Computed values

B2Al5As4Sb3 [R3m] / PBEsol / cell volume V (hexagonal axes) 949.1 Å³ / number of atoms in the cell 42
tetragonal titanium orthosilicate [I4<sub>1</sub>md, tetragonal] / PBEsol / volume of the unit cell 218.3 Å³ / number of formula units Z 4
akimotoite (magnesium metasilicate) [R-3, rhombohedral] / LDA / unit-cell volume (hexagonal axes, 30 atoms) 257.6 Å³ / volume per atom 8.587 Å³
monoclinic SrFe<sub>2</sub>S<sub>3</sub> (strontium iron sulfide) [Pm, monoclinic] / r2SCAN / cell volume V 261.5 Å³ / number of formula units Z 2
rhombohedral CsLiY<sub>2</sub>O<sub>4</sub> (cesium lithium yttrium oxide) [R3m, rhombohedral] / r2SCAN / unit-cell volume (hexagonal axes) 374.2 Å³ / number of formula units Z 3
monoclinic HgCdSe<sub>2</sub> (mercury cadmium selenide) [Cm, monoclinic] / r2SCAN+rVV10 / cell volume 459.0 Å³ / number of formula units Z 4
tetragonal Ca<sub>4</sub>GeTe<sub>5</sub> [I4, tetragonal] / optB88-vdW / unit cell volume 634.1 Å³ / number of atoms in the cell 20
monoclinic In<sub>2</sub>GaAl<sub>3</sub>As<sub>6</sub> (indium gallium aluminum arsenide) [Cm, monoclinic] / MACE-MPA-0 (machine-learned potential) / unit cell volume 607.3 Å³ / number of formula units Z 2
rhombohedral NiPtF<sub>6</sub> (nickel platinum fluoride) [R-3, rhombohedral] / optPBE-vdW / unit cell volume (hexagonal axes, 24 atoms) 293.3 Å³
orthorhombic K<sub>2</sub>Mg<sub>3</sub>SiP<sub>4</sub> [C222, orthorhombic] / PET-OMat-S (machine-learned potential) / cell volume (20 atoms) 494.8 Å³ / volume per atom 24.74 Å³
BiSb3Se6 [Cm] / PBE+D3(BJ) / cell volume V 533.8 Å³ / number of atoms in the cell 20 / volume per atom 26.69 Å³
orthorhombic CaGe (calcium germanide) [Cmcm, orthorhombic] / BLYP / conventional cell volume 209.4 Å³ / number of atoms in the cell 8